Simulation summary

Q: What does r²SCAN+rVV10 give for Rh₃TaTi₄ (P4/mmm)?
A: The unit-cell volume is 121.9 Å³ and the number of formula units Z is 1.

Task: estimate the r2SCAN result for ReY₃C₆ (P6₃/m).
Answer: unit-cell volume (20 atoms) 326.4 Å³

Q: What does optB88-vdW give for D019 Al₃La?
A: The unit-cell volume (8 atoms) is 179.9 Å³.

Q: What does PBE give for NbHfO₄ (P-4m2)?
A: The unit-cell volume (Z = 1) is 66.19 Å³.

Task: estimate the PET-OMat-S (machine-learned potential) result for TaSi₃C₄ (P3m1).
Answer: unit-cell volume 91.56 Å³ and number of formula units Z 1

Task: estimate the mBEEF result for Cr4N (Cmmm).
Answer: unit-cell volume 101.5 Å³, number of formula units Z 2 and volume per atom 10.15 Å³

Q: What does HSE06 give for Sr2Al2O5 (Ima2)?
A: The unit-cell volume (Z = 4) is 447.9 Å³.

Q: What does PBE+D3(BJ) give for ReWSe₃Te (P3m1)?
A: The unit-cell volume is 122.3 Å³ and the number of atoms in the cell is 6.